DFT-r2SCAN predicts that hexagonal Fe3LaGe2 in #194 has a hull distance of 32 meV atom⁻¹, a cohesion energy of 4.66 eV/atom, a N(E_F) of 0.54 per eV per atom, a bare Sommerfeld coefficient of 7.56 mJ/(mol K²) and a density ρ of 7.24 g/cm³.
DFT-r2SCAN predicts that rhombohedral Ir3LaBa2O12 in #166 has a hull distance of 42 meV atom⁻¹, a cohesion energy of 5.29 eV/atom, a N(E_F) of 0.16 per eV per atom, a bare Sommerfeld coefficient of 6.8 mJ/(mol K²), a density ρ of 7.84 g/cm³ and an E_form (SOC) of -1.780 eV/atom.
DFT-r2SCAN predicts that orthorhombic Cu3PtY2 in #25 has a hull distance of 71 meV atom⁻¹, a cohesion energy of 4.80 eV/atom, a N(E_F) of 0.62 per eV per atom, a bare Sommerfeld coefficient of 8.70 mJ/(mol K²), a density ρ of 8.32 g/cm³ and an E_form (SOC) of -0.523 eV/atom.
DFT-r2SCAN predicts that tetragonal Ni2MgSc3 in #123 has a hull distance of 7 meV atom⁻¹, a cohesion energy of 4.18 eV/atom, a N(E_F) of 0.63 per eV per atom, a bare Sommerfeld coefficient of 8.94 mJ/(mol K²) and a density ρ of 4.17 g/cm³.
DFT-r2SCAN predicts that orthorhombic Ni4GeP in #62 has a hull distance of 20 meV atom⁻¹, a cohesion energy of 4.71 eV/atom, a N(E_F) of 0.40 per eV per atom, a bare Sommerfeld coefficient of 5.70 mJ/(mol K²) and a density ρ of 8.22 g/cm³.
DFT-r2SCAN gives Ca2NiPt3As4 in P-4m2 a hull distance of 127 meV atom⁻¹, a cohesion energy of 4.49 eV/atom, a N(E_F) of 0.51 per eV per atom, a bare Sommerfeld coefficient of 12.1 mJ/(mol K²), a density ρ of 9.12 g/cm³ and an E_form (SOC) of -0.740 eV/atom.
DFT-r2SCAN predicts that orthorhombic Sn5Pt3Eu2 in #36 has a hull distance of 0.0 meV atom⁻¹, a cohesion energy of 4.58 eV/atom, a N(E_F) of 0.48 per eV per atom, a bare Sommerfeld coefficient of 11.3 mJ/(mol K²), a density ρ of 10.91 g/cm³ and an E_form (SOC) of -0.794 eV/atom.
DFT-r2SCAN predicts that monoclinic MnSc2Ge2 in #12 has a hull distance of 24 meV atom⁻¹, a cohesion energy of 4.55 eV/atom, a N(E_F) of 0.31 per eV per atom, a bare Sommerfeld coefficient of 3.65 mJ/(mol K²) and a density ρ of 5.31 g/cm³.
DFT-r2SCAN predicts that tetragonal PdSrGeN in #129 has a hull distance of 0.0 meV atom⁻¹, a cohesion energy of 4.43 eV/atom, a N(E_F) of 0.24 per eV per atom, a bare Sommerfeld coefficient of 2.24 mJ/(mol K²) and a density ρ of 6.50 g/cm³.
DFT-r2SCAN gives orthorhombic Ru10Nb3Zr3B4 in #38 a hull distance of 0.0 meV atom⁻¹, a cohesion energy of 6.85 eV/atom, a N(E_F) of 0.23 per eV per atom, a bare Sommerfeld coefficient of 10.6 mJ/(mol K²) and a density ρ of 9.75 g/cm³.
DFT-r2SCAN gives orthorhombic AuLa in #62 a hull distance of 0.0 meV atom⁻¹, a cohesion energy of 4.57 eV/atom, a N(E_F) of 0.72 per eV per atom, a bare Sommerfeld coefficient of 3.40 mJ/(mol K²), a density ρ of 10.1 g/cm³ and an E_form (SOC) of -0.923 eV/atom.
DFT-r2SCAN gives hexagonal Ga3In3ZnGe2 in #189 a hull distance of 133 meV atom⁻¹, a cohesion energy of 2.64 eV/atom, a N(E_F) of 0.39 per eV per atom, a bare Sommerfeld coefficient of 8.19 mJ/(mol K²) and a density ρ of 6.80 g/cm³.
DFT-r2SCAN gives orthorhombic CrTiAs in #62 a hull distance of 48 meV atom⁻¹, a cohesion energy of 4.34 eV/atom, a N(E_F) of 0.24 per eV per atom, a bare Sommerfeld coefficient of 1.71 mJ/(mol K²) and a density ρ of 6.47 g/cm³.
DFT-r2SCAN gives monoclinic MgCm2IrO6 in #14 a hull distance of 3 meV atom⁻¹, a cohesion energy of 5.99 eV/atom, a N(E_F) of 0.15 per eV per atom, a bare Sommerfeld coefficient of 0.42 ×10⁻⁴ k_B/K per atom, a density ρ of 11.15 g/cm³ and a M_tot of 13 μB per formula unit.
DFT-r2SCAN predicts that orthorhombic GaAgCu14 in #38 has a hull distance of 44 meV atom⁻¹, a cohesion energy of 3.75 eV/atom, a N(E_F) of 0.29 per eV per atom, a bare Sommerfeld coefficient of 10.7 mJ/(mol K²) and a density ρ of 9.21 g/cm³.
DFT-r2SCAN predicts that MgZrZn2 in P4/mmm has a hull distance of 62 meV atom⁻¹, a cohesion energy of 2.80 eV/atom, a N(E_F) of 0.50 per eV per atom, a bare Sommerfeld coefficient of 4.68 mJ/(mol K²) and a density ρ of 5.78 g/cm³.